Simulation summary

PET-MAD-S 1.6 (machine-learned potential) run on AlAsO₆Sr₂ [#225] finished: unit cell volume (Z = 4) = 429.2 Å³
DFT-r2SCAN run on Pd5TlP [P4/mmm] finished: volume of the unit cell (7 atoms) = 111.0 Å³
DFT-r2SCAN run on In3GaS4 [P-6m2] finished: unit-cell volume = 419.7 Å³, number of formula units Z = 2, volume per atom = 26.23 Å³
DFT-r2SCAN run on CaZnSn [Pnma] finished: conventional cell volume = 284.8 Å³, number of formula units Z = 4, volume per atom = 23.73 Å³
DFT-r2SCAN run on KBa3MgTa3N8 [P21/c] finished: volume of the unit cell = 1169 Å³, number of atoms in the cell = 64, volume per atom = 18.27 Å³
DFT (LDA) run on MgSiTe₄Tl₂ [#121] finished: cell volume V (Z = 2) = 460.4 Å³, volume per atom = 28.77 Å³
DFT (LDA) run on indium gallium phosphide InGa₂P₃ [#8] finished: unit cell volume (Z = 4) = 512.6 Å³
DFT-r2SCAN run on cerium vanadium oxide CeV₂O₅ [#63] finished: unit-cell volume = 358.1 Å³, number of formula units Z = 4
r²SCAN+rVV10 run on RuCd3Zn4Sn8Sb16 [I-4] finished: cell volume (64 atoms) = 2060 Å³
DFT-PBEsol run on Ce-Ir-Ga compound CeIrGa₃ [#107] finished: unit-cell volume (10 atoms) = 185.7 Å³
DFT-r2SCAN run on barium neptunium nitride Ba₄NpN₅ [#79] finished: cell volume V = 408.6 Å³, number of atoms in the cell = 20, volume per atom = 20.43 Å³
HISS+SOC run on lanthanum gallium silicide La₂GaSi₃ [#25] finished: unit cell volume = 130.8 Å³, number of formula units Z = 1, volume per atom = 21.80 Å³
DFT-r2SCAN run on AsCsO₃ [#20] finished: volume of the conventional unit cell (20 atoms) = 418.4 Å³
DFT-r2SCAN run on manganese silicide Mn₃Si₂ [#139] finished: cell volume V = 140.9 Å³, number of atoms in the cell = 10, volume per atom = 14.09 Å³
DFT-r2SCAN run on FeAlN2 [P-4m2] finished: volume of the conventional unit cell (4 atoms) = 43.16 Å³
DFT (LDA) run on Zn-Sc-Pd-Ni compound ZnScPdNi [#216] finished: cell volume V (16 atoms) = 221.9 Å³
DFT-PBEsol run on PtTe5 [P2/m] finished: unit cell volume = 169.4 Å³, number of formula units Z = 1, volume per atom = 28.23 Å³
HSE06+D3(BJ) run on GaS (gallium(II) sulfide) [#166] finished: unit cell volume (hexagonal axes) = 250.8 Å³, number of formula units Z = 6
r²SCAN+U run on BCrO₄Pb [#62] finished: conventional cell volume = 341.9 Å³, number of atoms in the cell = 28
DFT-r2SCAN run on NaGaAl [P4/nmm] finished: cell volume (Z = 2) = 129.1 Å³
DFT-r2SCAN run on YPdGe [Imm2] finished: unit cell volume = 234.4 Å³, number of formula units Z = 4
DFT-r2SCAN run on Fr2CsHF2 [C2/m] finished: cell volume = 721.6 Å³, number of formula units Z = 4
SevenNet-0 (machine-learned potential) run on strontium zirconium ruthenium oxide Sr₂ZrRuO₆ [#87] finished: volume of the conventional unit cell = 269.3 Å³, number of atoms in the cell = 20
PET-OMAD-S (machine-learned potential) run on tantalum tungsten molybdenum phosphide TaWMo₂P₄ [#25] finished: volume of the conventional unit cell = 115.7 Å³, number of formula units Z = 1